Calculated properties

| crystal | symmetry | method | result |
|---|---|---|---|
| CoAgGe₂ | #31 | PBEsol | volume of the conventional unit cell (Z = 2) 121.4 Å³ |
| CsLi₂Au₄ | #123 | r2SCAN | volume of the conventional unit cell 153.9 Å³; number of formula units Z 1 |
| BaZn₄GeSi₂ | #123 | optB88-vdW | volume of the conventional unit cell (8 atoms) 163.3 Å³; volume per atom 20.41 Å³ |
| BeZn₂O₃ | #44 | r²SCAN+rVV10 | volume of the conventional unit cell 117.8 Å³; number of formula units Z 2; volume per atom 9.819 Å³ |
| ordered Zr₀.₅Ti₀.₅Al₃ | #123 | MACE-MPA-0 (machine-learned potential) | volume of the conventional unit cell (8 atoms) 130.8 Å³ |
| CaRhGa₄ | #63 | r2SCAN | volume of the conventional unit cell 433.9 Å³; number of formula units Z 4 |
| Mg2FeRuO6 | R3 | r²SCAN+U | volume of the conventional unit cell (hexagonal axes) 308.7 Å³; number of formula units Z 3; volume per atom 10.29 Å³ |
| GeSi₈C₉ | #119 | HSE06 | volume of the conventional unit cell 376.2 Å³; number of atoms in the cell 36 |
| Au4V2O7 | P-3m1 | PBE | volume of the conventional unit cell (Z = 1) 187.1 Å³; volume per atom 14.39 Å³ |
| Zn₃InGaN₄ | #185 | r2SCAN | volume of the conventional unit cell (54 atoms) 671.8 Å³ |
| NbPt3 | P21/m | RPBE | volume of the conventional unit cell 259.0 Å³; number of formula units Z 4; volume per atom 16.19 Å³ |
| Li₃Mg₂ | #12 | MEAM (force field) | volume of the conventional unit cell 212.0 Å³; number of formula units Z 2; volume per atom 21.20 Å³ |
| CsCl-type PdMg | Pm-3m | PBEsol | volume of the conventional unit cell 31.09 Å³; number of atoms in the cell 2 |
| Ca₆SnPbNF | #216 | HSE06 | volume of the conventional unit cell (Z = 4) 952.0 Å³; volume per atom 23.80 Å³ |
| Sb2TeI | R-3m | r²SCAN+rVV10 | volume of the conventional unit cell (hexagonal axes, Z = 6) 862.1 Å³; volume per atom 35.92 Å³ |
| Na₃Au₃H₄F₂ | #8 | PET-MAD-S 1.6 (machine-learned potential) | volume of the conventional unit cell 356.8 Å³; number of atoms in the cell 24 |
| 1T-hafnium disulfide | #164 | PET-MAD-S 1.6+D3(BJ) (machine-learned potential) | volume of the conventional unit cell 67.10 Å³; number of formula units Z 1; volume per atom 22.37 Å³ |
| YAlS₃ | #40 | r²SCAN+rVV10 | volume of the conventional unit cell 506.8 Å³; number of atoms in the cell 20 |
| Rb₂MnBr₄ | #139 | r²SCAN+U+rVV10 | volume of the conventional unit cell (14 atoms) 474.9 Å³ |
| Zn₂Hf₂S₅O | #1 | PBEsol | volume of the conventional unit cell 189.0 Å³; number of formula units Z 1; volume per atom 18.90 Å³ |
| YPt2Al | P63/mmc | BLYP | volume of the conventional unit cell 159.1 Å³; number of formula units Z 2; volume per atom 19.88 Å³ |
| RbSn₃Sb₃ | #36 | HSE06 | volume of the conventional unit cell (Z = 4) 1062 Å³ |
| MnMoAs₂Cl₂ | #8 | rev-vdW-DF2 | volume of the conventional unit cell (12 atoms) 232.8 Å³; volume per atom 19.40 Å³ |
| Ba₄Bi₂RhIrO₁₀ | #5 | r2SCAN | volume of the conventional unit cell (72 atoms) 1182 Å³ |
| LaPdHg | #189 | PBEsol | volume of the conventional unit cell (9 atoms) 206.2 Å³; volume per atom 22.91 Å³ |
| ordered Mg₀.₅Cd₀.₅Te | #33 | r²SCAN+rVV10 | volume of the conventional unit cell 544.0 Å³; number of atoms in the cell 16 |
| AuAs₃O₆ | #10 | TM | volume of the conventional unit cell 130.9 Å³; number of formula units Z 1 |
| BaMg3O4 | Cmmm | PET-OMAD-S (machine-learned potential) | volume of the conventional unit cell (16 atoms) 198.1 Å³; volume per atom 12.38 Å³ |
| Li₂SrNb₂O₇ | #139 | PBE | volume of the conventional unit cell 290.0 Å³; number of formula units Z 2; volume per atom 12.08 Å³ |
| Ba3GeTe4 | P4/mmm | HSE06 | volume of the conventional unit cell 320.2 Å³; number of formula units Z 1 |
| L12 Ni₃Fe | #221 | LDA | volume of the conventional unit cell (4 atoms) 41.03 Å³ |
| In₂PbGeTe₂ | #8 | rVV10 | volume of the conventional unit cell 435.6 Å³; number of atoms in the cell 12 |